r²SCAN+rVV10 gives C14H18Cl2N2O2Pd (P21/c) an effective mass of electrons of 5.20 mₑ.
r²SCAN with HSE06 band edges predicts that a N substitutional on O (N_O) in orthorhombic magnesium metasilicate perovskite (position 8d, fractional coordinates 0.2, 0.55, 0.7, growth limit with the lowest E_form for this defect) has an E_form (E_F at midgap) of 1.49 eV.
r2SCAN predicts that Mn2Ta (P6_3/mmc, No. 194) (remark: In frozen waves, with the same functional and other k-points, the mode nearest to the one at 90 cm⁻¹ lies at 102, so that frequency is doubtful) has a Δa/a (%) per 1% ΔV/V of 0.37 and a percent expansion of the c axis for 1% volume expansion of 0.26.
r²SCAN+rVV10 gives tungsten sulfoselenide (P-3m1, No. 164) (at 600 kelvin) a median mean free path Λ of thermal energy carriers of 92 nm, a median group velocity of heat-carrying phonons of 2.8 km/s and a median relaxation time τ of the heat carriers of 24 ps.
r²SCAN+rVV10+SOC predicts that lutetium pyrosilicate (C2/m, No. 12) (under +3.38% shear between [001] and [010]) has an effective mass of electrons of 0.48 mₑ.
r2SCAN predicts that Nb9O16Rb4 (Cm, No. 8) has an elastic shear modulus of 64 GPa and a Young modulus of 163 GPa.
r²SCAN+rVV10 gives C13H17FO2 (C2, No. 5) a b-axis electron effective mass of 1.7 mₑ and an electron eff. mass (6° off the (100) normal) of 21 mₑ.
r2SCAN predicts that InRh3V2 (P4/mmm, No. 123) has a L* of 81, a CIELAB a* (+ red, − green) of 1, a CIE b* of -1 and a chroma in the CIE L*a*b* colour space of 1.